First-principles data

HSEsol run on Zn2CdSeTe2 (space group I-4m2), (100) surface, film 4.3 angstroms in thickness finished: surface IP = 5.80 eV
r²SCAN run on AuPd8Te2 (space group C2/m) finished: calculated energy band gap = 0.00 eV